Simulation summary

Na2PdO2 (Immm) / DFT (r2SCAN) / unit cell volume: 134.5 Å³ / number of formula units Z: 2
VPt3Zn2 (P4/mmm) / DFT (r2SCAN) / cell volume V: 85.62 Å³ / number of formula units Z: 1
NaBa4F10 (C2/m) / DFT (r2SCAN) / unit cell volume (Z = 2): 554.4 Å³ / volume per atom: 18.48 Å³
Mn2NiCu5 (P4/mmm) / DFT (r2SCAN) / unit cell volume: 193.4 Å³ / number of formula units Z: 2
ThTa2O7 (C2/m) / DFT (r2SCAN) / unit cell volume (40 atoms): 500.0 Å³
Tl2ZnBr4 (P21) / DFT (LDA) / unit cell volume: 413.3 Å³ / number of formula units Z: 2
Ba4TeSe3 (R-3m) / DFT (LDA) / conventional cell volume (hexagonal axes): 856.0 Å³ / number of atoms in the cell: 24 / volume per atom: 35.66 Å³
BiSeO (I4/mmm) / DFT (PBEsol) / unit cell volume: 243.1 Å³ / number of formula units Z: 4
Mg2IrH5 (I4mm) / DFT (r2SCAN) / unit-cell volume (16 atoms): 145.1 Å³
WRu2Ir (P4/mmm) / WC / volume of the unit cell: 56.41 Å³ / number of formula units Z: 1
Cs2AgCl (P4/mmm) / DFT (r2SCAN) / unit cell volume (4 atoms): 157.2 Å³
InGaAl4As6 (Cm) / DFT (r2SCAN) / unit cell volume (24 atoms): 568.3 Å³
ordered Na0.6Li0.4F (I4/mmm) / DFT (PBEsol) / conventional cell volume: 217.5 Å³ / number of atoms in the cell: 20
Pt4Ag2Se3S3 (P3m1) / hybrid DFT (HSE06) / volume of the unit cell: 240.5 Å³ / number of formula units Z: 1
SiC7 (P-43m) / revTPSS / cell volume V: 54.91 Å³ / number of atoms in the cell: 8
TaNb2VC2 (Cm) / DFT (r2SCAN) / volume of the conventional unit cell (12 atoms): 159.4 Å³ / volume per atom: 13.28 Å³
La3ScAs4Te4 (Pm) / hybrid DFT (HSE06) / volume of the unit cell (Z = 1): 321.2 Å³
Mn6AlSi (P4/mmm) / DFT (r2SCAN) / unit cell volume (8 atoms): 101.4 Å³
La3YO (Pm-3m) / DFT (PBEsol) / conventional cell volume (Z = 1): 132.2 Å³
Li8VO5F (P63) / PBE+U / cell volume (Z = 2): 297.9 Å³
AgFeF5 (C2/c) / DFT (r2SCAN) / cell volume: 398.4 Å³ / number of formula units Z: 4
Ca4Au4As3P (Cm) / DFT (r2SCAN) (remark: doubtful) / unit cell volume: 527.8 Å³ / number of formula units Z: 2 / volume per atom: 21.99 Å³
BP (Fm-3m) / PBEsol+D3 / volume of the conventional unit cell (8 atoms): 77.97 Å³ / volume per atom: 9.746 Å³
RbIF (Fmmm) / hybrid DFT (HSE06) / volume of the unit cell: 748.1 Å³ / number of atoms in the cell: 24 / volume per atom: 31.17 Å³
YbAuSi (Imm2) / DFT (r2SCAN) / unit cell volume: 234.2 Å³ / number of atoms in the cell: 12
Bi2MgO4 (C2/m) / DFT (r2SCAN) / volume of the unit cell: 210.3 Å³ / number of formula units Z: 2
Al4Se3S (R3m) / PBE+D3(BJ) / unit cell volume (hexagonal axes): 568.9 Å³ / number of formula units Z: 3
Zn5Se4S (R3m) / HSE06+D3 / volume of the conventional unit cell (hexagonal axes, 30 atoms): 648.0 Å³
TiAlO3 (R-3) / DFT (r2SCAN) / cell volume (hexagonal axes): 286.1 Å³ / number of formula units Z: 6
KAlSi3O8 (P-1) / DFT (r2SCAN) / unit cell volume: 364.3 Å³ / number of atoms in the cell: 26
ZrV2N (P4/nmm) / MS-B86bl / volume of the unit cell: 104.8 Å³ / number of atoms in the cell: 8
anhydrous zinc sulfate (I-4) / MS2 / cell volume: 179.1 Å³ / number of atoms in the cell: 12 / volume per atom: 14.92 Å³